First-principles data

Formula	Space group	Theory	Absorption of a small sphere in water (400 to 700 nm) [μm²/μm³]	Absorption of a small sphere in water (700 to 1350 nm) [μm²/μm³]
Ga₅Zn₄Ag₂	C2/m	DFT-r2SCAN	6.4	1.7
TiNi4Ir	F-43m	DFT-r2SCAN	9.4	3.4
Pd₂CaAs₂	P4/mmm	DFT-r2SCAN	23	9.7
Ta3MoFe2	P4/mmm	DFT-r2SCAN	10	3.7
Ag₂LaSr	Amm2	DFT-r2SCAN	35	7.2
NiCaGe₂	Cmcm	DFT-r2SCAN	19	9.0
Zn₃Ag₆Ba₂	P-62m	DFT-r2SCAN	23	5.4
Ga₃CuLa	I4mm	DFT-r2SCAN	13	4.9
W₇Ti	Im-3m	DFT-r2SCAN	12	4.1
TiRh5Zn4	P4/mmm	DFT-r2SCAN	14	6.7
Sr2PdZn5	Cmcm	DFT-r2SCAN	20	3.7
GaZn₂Ir	P6₃/mmc	DFT-r2SCAN	17	9.7
AgPt₅P	P4/mmm	DFT-r2SCAN	16	4.4
PtPdMnSc	F-43m	DFT-r2SCAN	26	5.9
ZnF₃	Pm-3m	DFT-r2SCAN	73	22
In₆Ir₆Ca	Immm	DFT-r2SCAN	21	5.5